Calculated properties

Compound, Symmetry, Theory, Result
FeIr4Mg3, "P4/mmm, tetragonal", hybrid DFT (HSE06), unit cell volume 114.4 Å³; number of atoms in the cell 8
IrAu2Zn5, "I4/mmm, tetragonal", MACE-MPA-0 (machine-learned potential), unit cell volume (Z = 2) 240.4 Å³